First-principles data

At the HSE06 level, CaHgO₂ (#166) shows a calculated minimum vertical gap between the valence and conduction bands of 4.21 eV.
In experiments on CdS (hexagonal, P63mc), the static permittivity is 10 (at 1 MHz). According to r²SCAN+D4, cubic cadmium sulfide (#216) has a static ε_r of 8.9.
At the PBEsol level, Mn₂CrGeS₆ (#146) shows a B_0 of 109 GPa.
According to PBEsol, IGZO (#160) has a min. optical phonon freq. at Γ (imag. as negative) of 87.82 1/cm.
According to r2SCAN, Sr₃In₂Sn₂ (#71) has an optical absorption per unit volume of a small spherical particle in water between 400 and 700 nm of 12 μm²/μm³ and an optical absorption per unit volume of a small spherical particle in water between 700 and 1350 nm of 4.7 μm²/μm³.
At the HSE06 level, InVSe₂ (#187) shows a calculated E_g of 0.00 eV.
According to r²SCAN+rVV10 with HSE06 band edges, Sn on Sb's site in Ca2Sb2S5 (P21/c) (site 4e at 0.12 0.74 0.57, in the growth that favours it most) has an energy of defect formation with the Fermi level at the gap centre of 0.34 eV.
According to r2SCAN, Hf3TiC4 (Pm-3m) has a N(E_F) including spin-orbit coupling of 0.12 per eV per atom and a cohesive energy with SOC of 7.66 eV atom⁻¹.
At the r²SCAN with HSE06 band edges level, 3C-SiC(001) covered by Mo₂N (remark: this method failed its lab check) shows an E_c − E_F at the interface of 0.69 eV and an E_F − E_v at the interface of 1.53 eV.
According to HSE06, NaPaF₅ (#15) has a calculated E_g of 3.51 eV.
According to r²SCAN+rVV10, C₁₂H₁₄N₂O₇S (#2) has an electric field gradient V_zz at S of 2.05 ×10²¹ V/m², a S-site field-gradient asymmetry parameter of 0.84, a S quadrupolar coupling constant C_Q (absolute value) of 3.45 MHz and a position of the highest-frequency peak in the sulfur NQR spectrum of 1.91 MHz.
At the r2SCAN level, La₄PdO₇ (#12) shows a bulk modulus divided by modulus of rigidity of 2.23, a longitudinal speed of sound of 5.40 km s⁻¹, a shear-wave speed c_s of 2.86 km s⁻¹, a v_m of 3.20 km s⁻¹, a Debye characteristic temperature of 382 K and a minimum lattice thermal conductivity κ_min of 1.0 W/mK.
According to r2SCAN, α-lithium gallate has a conduction-band effective mass of 0.43 m_0.
At the r2SCAN level, Y₂Ni₂Ga (#71) shows a ΔH_f of -0.55 eV atom⁻¹.
At the r2SCAN level, La₃AlCrS₇ (#4) shows a constant-volume specific heat capacity at 298 K of 0.379 J/(g K).
At the HSE06 + SOC level, holes in wurtzite InN (P63mc) shows a (PF/τ)_max (300 K) of 12 ×10¹⁰ W/(m K² s), a (PF/τ)_max (600 K) of 34 ×10¹⁰ W/(m K² s) and a (PF/τ)_max (900 K) of 59 ×10¹⁰ W/(m K² s).
According to PET-MAD-S 1.6 (machine-learned potential), beta-MoGe2 (I4/mmm) (-3.6% uniaxial strain along [100], other dimensions held) has a min. optical phonon freq. at Γ (imag. as negative) of 194.1 1/cm.
According to r²SCAN+U+rVV10, KCo₂SbCl₈ (#148) has a Co quadrupolar coupling constant C_Q (absolute value) of 8.61 MHz, a position of the highest-frequency peak in the cobalt NQR spectrum of 1.85 MHz, an electric field gradient V_zz at Sb of -0.59 ×10²¹ V/m², a Sb-site field-gradient asymmetry parameter of 0.00, a Sb quadrupolar coupling constant C_Q (absolute value) of 7.75 MHz and a position of the highest-frequency peak in the antimony NQR spectrum of 2.32 MHz.
According to r2SCAN, La₅ScAg₆ (#71) has a worst-axis ρ_0λ of 21.2 ×10⁻¹⁶ Ω m².
According to HSE06, LiCaLaS₃ (#62) has a calculated E_g of 2.76 eV.
At the HSE06 + SOC level, electrons in Ba2PtHfO6 (Fm-3m) shows a S (300 K, doping 1e+18 cm⁻³) of -641 μV K⁻¹, a S (300 K, doping 1e+19 cm⁻³) of -443 μV K⁻¹, a S (300 K, doping 1e+20 cm⁻³) of -247 μV K⁻¹ and a S (300 K, doping 1e+21 cm⁻³) of -81 μV K⁻¹.
At the r2SCAN level, SrCo2Sb2 (I4/mmm) shows a ⟨q_Bader⟩(Sr) of 1.40 e, a ⟨q_Bader⟩(Co) of -0.19 e and a ⟨q_Bader⟩(Sb) of -0.51 e.
At the r2SCAN level, Sc₃Ni₈Ga₄ (#225) shows an interband imaginary permittivity ε″ at 0.5 eV of 101, an interband imaginary permittivity ε″ at 0.75 eV of 51, an interband imaginary permittivity ε″ at 1 eV of 37, an interband imaginary permittivity ε″ at 1.25 eV of 30, an interband imaginary permittivity ε″ at 1.5 eV of 25 and an interband imaginary permittivity ε″ at 2 eV of 16.
According to r²SCAN+SOC, La₃Pd₃Ge (0 1 0) (#44) (t_film = 8.6 Å) (remark: doubtful: it includes the strain energy of another functional's geometry) has a γ_surf of 1.09 J/m².
According to r2SCAN, lithium cadmium borate (#2) has an electric field gradient V_zz at B of 2.74 ×10²¹ V/m², a B-site field-gradient asymmetry parameter of 0.10, a B quadrupolar coupling constant C_Q (absolute value) of 2.69 MHz and a position of the highest-frequency peak in the boron NQR spectrum of 1.34 MHz.
At the r2SCAN level, MgMn₂SeTe₂ (#71) (remark: not the ground state; without LO-TO splitting) shows a maximum zone-center phonon frequency (no LO-TO splitting) of 217 1/cm.
At the r²SCAN+U level, Sr₂MnHfO₆ (#12) (T = 300 K) shows a median phonon mean free path for heat conduction of 4.1 nm, a median speed of heat-carrying phonons of 2.7 km s⁻¹ and a median lifetime of heat-carrying phonons of 1.9 ps.
At the r²SCAN+U level, Ba₂Ni₂ClF₇ (#11) shows an average Bader volume per Ba atom of 23.4 Å^3, an average Bader volume per Ni atom of 8.9 Å^3, an average Bader volume per Cl atom of 26.5 Å^3 and an average Bader volume per F atom of 13.6 Å^3.
At the r2SCAN level, Ti₄CoZn₃ (#123) shows a DOS within ~0.2 eV of E_F of 0.694 states/eV per atom, an isotropic shear modulus μ (Hill approximation) of 32.68 GPa, a Young's modulus (Voigt–Reuss–Hill average) of 90.88 GPa, a c11 of 178.5 GPa, a c12 of 121.4 GPa and a c13 of 123.7 GPa.
According to r²SCAN+rVV10, Tl(0001) on a SrHfO₃(001) substrate (remark: this method failed a lab check: a work of adhesion's change between two substrates) has a work of separation of 0.62 J/m², a W_ad (capped at 2γ_metal) of 0.62 J/m² and a wetting angle θ of 71 degrees.
According to r2SCAN, BaCaCu2As2 (P-3m1) has a ΔH_f of -0.92 eV atom⁻¹.
According to OFR2, CrCu3 (Pm-3m) has a cell volume per atom of 12.2 A^3/atom.